Calculated properties

## MoW3 (space group Immm), on the lattice of TaW3
r2SCAN+SOC results
calculated band gap: 0.00 eV

## Ba2Ca3 (space group #64)
DFT (r2SCAN) results
states at the Fermi level per eV per atom of its element (Ba 5d): 0.68
states at the Fermi level per eV per atom of its element (Ca 3d): 0.42

## Ba4BiAsCl2 (space group P2/m)
r2SCAN+rVV10 results
energy above hull: 62 meV/atom
cohesive energy: 4.06 eV/atom
density: 4.95 g/cm³
formation energy with spin-orbit coupling: -1.918 eV/atom

## Rh2Th (space group #194)
DFT (r2SCAN) results
electron phonon coupling lambda: 0.26
three lowest branches share of lambda: 34 %
superconducting temperature: 0.00 K
superconducting temperature anisotropic: 0.00 K
Sommerfeld coefficient with phonon enhancement: 2.2 mJ/(K² mol of formula units)
states of both spins at Fermi level: 0.25 per eV per atom

## CdCoFe14 (space group #65), +1.2% biaxial strain in the (001) plane
DFT-PBEsol results
net magnetic moment: 2.13 μB/atom

## C13H13CuN3O3 (space group #4)
r2SCAN+rVV10 shifted to the HSE06 gap results
refractive index at 589 nm (at 43° from a): 1.65
refractive index at 589 nm (along b): 1.79
refractive index at 589 nm (at 28° from c): 2.03

## Co2FeLa2 (space group #71)
DFT (r2SCAN) results
resistivity times mean free path along worst axis: 29.1 ×10⁻¹⁶ Ω m²

## Fe4Si4U (space group #87), +3.6% biaxial strain in the (001) plane, other dimensions held
HISS results
remark: not the ground state
density of states within about 0.2 eV of the Fermi level: 0.197 states/eV per atom
spin polarisation near the Fermi level: -19.25 %
largest spin moment on one atom: 2.046 μB

## S6Se2V5 (space group #12)
DFT (r2SCAN) results
mean Bader charge (V): 1.49 e
mean Bader charge (Se): -0.82 e
mean Bader charge (S): -0.96 e

## TlInCr2O8·2H2O (space group #12)
DFT (r2SCAN) results
energy above hull: 0.0 meV/atom
cohesive energy: 4.25 eV/atom
density: 4.41 g/cm³
formation energy with spin-orbit coupling: -1.505 eV/atom

## hexagonal zinc oxide (11-20) with a hexagonal titanium(0001) overlayer
r2SCAN+rVV10 results
remark: this method failed a lab check: work of separation
work of separation: 4.54 J/m²

## CoIS (space group #12)
hybrid DFT (HSE06) results
calculated band gap: 1.37 eV

## As4BiLa5 (space group #139)
AM05 results
remark: doubtful: it includes the strain energy of another functional's geometry
formation energy: -1.38 eV/atom

## Bi2CaO4 (space group #15), conduction electrons
r2SCAN + SOC results
Seebeck coefficient at 600 K (doping 1e+18 per cm³): -660 μV/K
Seebeck coefficient at 600 K (doping 1e+19 per cm³): -462 μV/K
Seebeck coefficient at 600 K (doping 1e+20 per cm³): -268 μV/K
Seebeck coefficient at 600 K (doping 1e+21 per cm³): -84 μV/K

## Ba8As5F (space group I-4)
r2SCAN+rVV10 results
electrons per atom (filled shells, F 2p): 5.8
band centre from the valence band top (filled shells, F 2p): -5.02 eV

## Ba4MnGa2S6F4 (space group Cmce)
DFT (r2SCAN) results
mean Bader basin volume (Ba): 24.7 Å³
mean Bader basin volume (Mn): 12.0 Å³
mean Bader basin volume (Ga): 12.0 Å³
mean Bader basin volume (S): 29.3 Å³
mean Bader basin volume (F): 15.0 Å³